La37Ga36 (Immm) by r²SCAN+rVV10 (remark: the magnetic order is undecided) -> largest site-resolved magnetic moment 0.20 Bohr magnetons, saturation magnetisation μ_0M_s 0.03 T, spin polarization ratio at the Fermi energy (absolute value) 26 %
Mn₅FeCo₆ (Cmmm) by r2SCAN -> largest site-resolved magnetic moment 3.07 Bohr magnetons, saturation magnetisation μ_0M_s 2.14 T, spin polarization ratio at the Fermi energy (absolute value) 83 %, lowest energy among non-FM spin configurations, referenced to FM 26 meV per magnetic atom
LaFeF₆ (R-3) by r²SCAN+U -> largest site-resolved magnetic moment 4.08 Bohr magnetons, saturation magnetisation μ_0M_s 0.00 T, lowest energy among non-FM spin configurations, referenced to FM -2 meV per magnetic atom
NaLaTc₂O₆ (Pmn2₁) by HSE06 -> largest site-resolved magnetic moment 1.60 Bohr magnetons, saturation magnetisation μ_0M_s 0.00 T, lowest energy among non-FM spin configurations, referenced to FM -248 meV per magnetic atom
Th2TcFe (Amm2) by r2SCAN -> largest site-resolved magnetic moment 2.48 Bohr magnetons, saturation magnetisation μ_0M_s 0.00 T, spin polarization ratio at the Fermi energy (absolute value) 0.00 %, lowest energy among non-FM spin configurations, referenced to FM -31 meV per magnetic atom
Mn₂Ga (I4/mmm) by r2SCAN -> largest site-resolved magnetic moment 3.68 Bohr magnetons, saturation magnetisation μ_0M_s 0.00 T, spin polarization ratio at the Fermi energy (absolute value) 0.00 %, lowest energy among non-FM spin configurations, referenced to FM -24 meV per magnetic atom; vs expt.: Mn2Ga (phase not stated): saturation magnetisation 0.59 T (298 K)
Mn3Ni2Zn (P-3m1) by r2SCAN -> largest site-resolved magnetic moment 3.73 Bohr magnetons, saturation magnetisation μ_0M_s 1.96 T, spin polarization ratio at the Fermi energy (absolute value) 56 %, lowest energy among non-FM spin configurations, referenced to FM 90 meV per magnetic atom
Y₆MnBi₂ (P-62m) by r²SCAN+rVV10 -> largest site-resolved magnetic moment 3.90 Bohr magnetons, saturation magnetisation μ_0M_s 0.06 T, spin polarization ratio at the Fermi energy (absolute value) 25 %, lowest energy among non-FM spin configurations, referenced to FM 115 meV per magnetic atom
CuCd2O3 (Immm) by r²SCAN+U -> largest site-resolved magnetic moment 0.57 Bohr magnetons, saturation magnetisation μ_0M_s 0.00 T, lowest energy among non-FM spin configurations, referenced to FM -150 meV per magnetic atom
TiV₂ (P-3m1) by r²SCAN+rVV10 -> largest site-resolved magnetic moment 1.36 Bohr magnetons, saturation magnetisation μ_0M_s 0.00 T, spin polarization ratio at the Fermi energy (absolute value) 0.00 %, lowest energy among non-FM spin configurations, referenced to FM -75 meV per magnetic atom
Ca₂CuSb₂O₈ (C2/m) by r²SCAN+U (remark: the magnetic order is undecided) -> largest site-resolved magnetic moment 0.72 Bohr magnetons, saturation magnetisation μ_0M_s 0.07 T, lowest energy among non-FM spin configurations, referenced to FM 0.0 meV per magnetic atom
AgCd2(PO4)2 (I4cm) by r2SCAN -> largest site-resolved magnetic moment 0.40 Bohr magnetons, saturation magnetisation μ_0M_s 0.00 T, lowest energy among non-FM spin configurations, referenced to FM -58 meV per magnetic atom